Computed values

At the r2SCAN shifted to the HSE06 gap level, NaLi2AsO4 in Pmn21 shows a direct optical absorption onset E_onset at 1 μm⁻¹ of 6.55 eV, a theoretical offset of the absorption onset above the band gap of 0.39 eV, a direct optical absorption onset E_onset at 10 μm⁻¹ of 6.93 eV, a direct contribution to the absorption coefficient at 589 nm of 0.00 per μm and a photovoltaic efficiency limit of a 0.5 μm film from direct optical transitions of 0.0 %.
According to r2SCAN+rVV10 shifted to the HSE06 gap, C₂₀H₂₂F₄I₂N₄O₂ in P1̄ has a direct optical absorption onset E_onset at 1 μm⁻¹ of 4.35 eV, a theoretical offset of the absorption onset above the band gap of 0.22 eV, a direct optical absorption onset E_onset at 10 μm⁻¹ of 4.71 eV, a direct contribution to the absorption coefficient at 589 nm of 0.00 per μm and a photovoltaic efficiency limit of a 0.5 μm film from direct optical transitions of 0.0 %.
At the r2SCAN+rVV10 shifted to the HSE06 gap level, RaGa2Br8 in C2/m shows a direct optical absorption onset E_onset at 1 μm⁻¹ of 4.43 eV, a theoretical offset of the absorption onset above the band gap of 0.19 eV, a direct optical absorption onset E_onset at 10 μm⁻¹ of 4.96 eV, a direct contribution to the absorption coefficient at 589 nm of 0.00 per μm and a photovoltaic efficiency limit of a 0.5 μm film from direct optical transitions of 0.0 %.
At the r2SCAN+rVV10 shifted to the HSE06 gap level, PbInI₂Cl in Cmcm shows a direct optical absorption onset E_onset at 1 μm⁻¹ of 2.91 eV, a theoretical offset of the absorption onset above the band gap of 0.17 eV, a direct optical absorption onset E_onset at 10 μm⁻¹ of 3.32 eV, a direct contribution to the absorption coefficient at 589 nm of 0.00 per μm and a photovoltaic efficiency limit of a 0.5 μm film from direct optical transitions of 5.6 %.
At the r2SCAN shifted to the HSE06 gap level, Sr₂ScO₃Cl in P4/nmm shows a direct optical absorption onset E_onset at 1 μm⁻¹ of 5.93 eV, a theoretical offset of the absorption onset above the band gap of 0.45 eV, a direct optical absorption onset E_onset at 10 μm⁻¹ of 6.43 eV, a direct contribution to the absorption coefficient at 589 nm of 0.00 per μm and a photovoltaic efficiency limit of a 0.5 μm film from direct optical transitions of 0.0 %.
At the r2SCAN shifted to the HSE06 gap level, Gd2ZnTiO6 in P21/c shows a direct optical absorption onset E_onset at 1 μm⁻¹ of 4.84 eV, a theoretical offset of the absorption onset above the band gap of 0.05 eV, a direct optical absorption onset E_onset at 10 μm⁻¹ of 5.03 eV, a direct contribution to the absorption coefficient at 589 nm of 0.00 per μm and a photovoltaic efficiency limit of a 0.5 μm film from direct optical transitions of 0.0 %.
According to r2SCAN+rVV10 shifted to the HSE06 gap, CsBe₂SbBr₈ in R3̄ has a direct optical absorption onset E_onset at 1 μm⁻¹ of 3.61 eV, a theoretical offset of the absorption onset above the band gap of 0.10 eV, a direct optical absorption onset E_onset at 10 μm⁻¹ of 3.62 eV, a direct contribution to the absorption coefficient at 589 nm of 0.00 per μm and a photovoltaic efficiency limit of a 0.5 μm film from direct optical transitions of 0.8 %.
At the r2SCAN+rVV10 shifted to the HSE06 gap level, C8H5ClN2O6 in P-1 shows a direct optical absorption onset E_onset at 1 μm⁻¹ of 3.89 eV, a theoretical offset of the absorption onset above the band gap of 0.02 eV, a direct optical absorption onset E_onset at 10 μm⁻¹ of 3.96 eV, a direct contribution to the absorption coefficient at 589 nm of 0.00 per μm and a photovoltaic efficiency limit of a 0.5 μm film from direct optical transitions of 0.1 %.
At the r2SCAN+U shifted to the HSE06 gap level, LiTl2Cr3F12 in C2 shows a direct optical absorption onset E_onset at 1 μm⁻¹ of 5.61 eV, a theoretical offset of the absorption onset above the band gap of 0.67 eV, a direct optical absorption onset E_onset at 10 μm⁻¹ of 7.19 eV, a direct contribution to the absorption coefficient at 589 nm of 0.00 per μm and a photovoltaic efficiency limit of a 0.5 μm film from direct optical transitions of 0.0 %.
At the r2SCAN+rVV10 shifted to the HSE06 gap level, C14H24Cl2N4O10 in P-1 shows a direct optical absorption onset E_onset at 1 μm⁻¹ of 5.24 eV, a theoretical offset of the absorption onset above the band gap of 0.01 eV, a direct optical absorption onset E_onset at 10 μm⁻¹ of 5.25 eV, a direct contribution to the absorption coefficient at 589 nm of 0.00 per μm and a photovoltaic efficiency limit of a 0.5 μm film from direct optical transitions of 0.0 %.
At the r2SCAN shifted to the HSE06 gap level, BaAg₂SiF₈ in P2/m shows a direct optical absorption onset E_onset at 1 μm⁻¹ of 5.83 eV, a theoretical offset of the absorption onset above the band gap of 1.62 eV, a direct optical absorption onset E_onset at 10 μm⁻¹ of 7.70 eV, a direct contribution to the absorption coefficient at 589 nm of 0.00 per μm and a photovoltaic efficiency limit of a 0.5 μm film from direct optical transitions of 0.0 %.
According to r2SCAN shifted to the HSE06 gap, BaAgScF₆ in P3̄1c has a direct optical absorption onset E_onset at 1 μm⁻¹ of 6.58 eV, a theoretical offset of the absorption onset above the band gap of 1.35 eV, a direct optical absorption onset E_onset at 10 μm⁻¹ of 8.45 eV, a direct contribution to the absorption coefficient at 589 nm of 0.00 per μm and a photovoltaic efficiency limit of a 0.5 μm film from direct optical transitions of 0.0 %.
At the r2SCAN shifted to the HSE06 gap level, Cs₂Pb₂Ti₂O₇ in P3̄m1 shows a direct optical absorption onset E_onset at 1 μm⁻¹ of 4.70 eV, a theoretical offset of the absorption onset above the band gap of 0.28 eV, a direct optical absorption onset E_onset at 10 μm⁻¹ of 4.76 eV, a direct contribution to the absorption coefficient at 589 nm of 0.00 per μm and a photovoltaic efficiency limit of a 0.5 μm film from direct optical transitions of 0.0 %.
At the r2SCAN shifted to the HSE06 gap level, lanthanum aluminium oxide in P1̄ shows a direct optical absorption onset E_onset at 1 μm⁻¹ of 6.18 eV, a theoretical offset of the absorption onset above the band gap of 0.16 eV, a direct optical absorption onset E_onset at 10 μm⁻¹ of 6.50 eV, a direct contribution to the absorption coefficient at 589 nm of 0.00 per μm and a photovoltaic efficiency limit of a 0.5 μm film from direct optical transitions of 0.0 %.
According to r2SCAN+rVV10 shifted to the HSE06 gap, RbNaPbCl₆ in P312 has a direct optical absorption onset E_onset at 1 μm⁻¹ of 3.17 eV, a theoretical offset of the absorption onset above the band gap of 0.17 eV, a direct optical absorption onset E_onset at 10 μm⁻¹ of 3.31 eV, a direct contribution to the absorption coefficient at 589 nm of 0.00 per μm and a photovoltaic efficiency limit of a 0.5 μm film from direct optical transitions of 3.0 %.
According to r2SCAN+rVV10 shifted to the HSE06 gap, Sr₂SI₂ in R3̄m has a direct optical absorption onset E_onset at 1 μm⁻¹ of 4.39 eV, a theoretical offset of the absorption onset above the band gap of 0.49 eV, a direct optical absorption onset E_onset at 10 μm⁻¹ of 4.49 eV, a direct contribution to the absorption coefficient at 589 nm of 0.00 per μm and a photovoltaic efficiency limit of a 0.5 μm film from direct optical transitions of 0.0 %.
At the r2SCAN shifted to the HSE06 gap level, Li₄Ca₃Si₂N₆ in C2/m shows a direct optical absorption onset E_onset at 1 μm⁻¹ of 3.61 eV, a theoretical offset of the absorption onset above the band gap of 0.09 eV, a direct optical absorption onset E_onset at 10 μm⁻¹ of 4.61 eV, a direct contribution to the absorption coefficient at 589 nm of 0.00 per μm and a photovoltaic efficiency limit of a 0.5 μm film from direct optical transitions of 0.8 %.
According to r2SCAN shifted to the HSE06 gap, huntite-type erbium aluminium borate (remark: 4f levels left out) has a direct optical absorption onset E_onset at 1 μm⁻¹ of 7.65 eV, a theoretical offset of the absorption onset above the band gap of 0.07 eV, a direct optical absorption onset E_onset at 10 μm⁻¹ of 8.31 eV, a direct contribution to the absorption coefficient at 589 nm of 0.00 per μm and a photovoltaic efficiency limit of a 0.5 μm film from direct optical transitions of 0.0 %.
At the r2SCAN shifted to the HSE06 gap level, K3Yb(PO4)2 in C2/m shows a direct optical absorption onset E_onset at 1 μm⁻¹ of 4.51 eV, a theoretical offset of the absorption onset above the band gap of 0.05 eV, a direct optical absorption onset E_onset at 10 μm⁻¹ of 4.87 eV, a direct contribution to the absorption coefficient at 589 nm of 0.00 per μm and a photovoltaic efficiency limit of a 0.5 μm film from direct optical transitions of 0.0 %.
At the r2SCAN shifted to the HSE06 gap level, YAgW₂O₈ in P1 shows a direct optical absorption onset E_onset at 1 μm⁻¹ of 3.68 eV, a theoretical offset of the absorption onset above the band gap of 0.19 eV, a direct optical absorption onset E_onset at 10 μm⁻¹ of 4.22 eV, a direct contribution to the absorption coefficient at 589 nm of 0.00 per μm and a photovoltaic efficiency limit of a 0.5 μm film from direct optical transitions of 0.6 %.
According to r2SCAN+rVV10 shifted to the HSE06 gap, C10H19N2O4P in P21 has a direct optical absorption onset E_onset at 1 μm⁻¹ of 6.42 eV, a theoretical offset of the absorption onset above the band gap of 0.03 eV, a direct optical absorption onset E_onset at 10 μm⁻¹ of 6.77 eV, a direct contribution to the absorption coefficient at 589 nm of 0.00 per μm and a photovoltaic efficiency limit of a 0.5 μm film from direct optical transitions of 0.0 %.
According to r2SCAN shifted to the HSE06 gap, dipotassium zinc diphosphate in P4₂/mnm has a direct optical absorption onset E_onset at 1 μm⁻¹ of 6.94 eV, a theoretical offset of the absorption onset above the band gap of 0.68 eV, a direct optical absorption onset E_onset at 10 μm⁻¹ of 7.91 eV, a direct contribution to the absorption coefficient at 589 nm of 0.00 per μm and a photovoltaic efficiency limit of a 0.5 μm film from direct optical transitions of 0.0 %.
At the r2SCAN+U shifted to the HSE06 gap level, Mn₂OF₃ in Pnma shows a direct optical absorption onset E_onset at 1 μm⁻¹ of 2.77 eV, a theoretical offset of the absorption onset above the band gap of 0.11 eV, a direct optical absorption onset E_onset at 10 μm⁻¹ of 2.92 eV, a direct contribution to the absorption coefficient at 589 nm of 0.00 per μm and a photovoltaic efficiency limit of a 0.5 μm film from direct optical transitions of 7.1 %.
At the r2SCAN shifted to the HSE06 gap level, Na₂HgPdF₈ in P2/m shows a direct optical absorption onset E_onset at 1 μm⁻¹ of 4.08 eV, a theoretical offset of the absorption onset above the band gap of 0.34 eV, a direct optical absorption onset E_onset at 10 μm⁻¹ of 5.80 eV, a direct contribution to the absorption coefficient at 589 nm of 0.00 per μm and a photovoltaic efficiency limit of a 0.5 μm film from direct optical transitions of 0.0 %.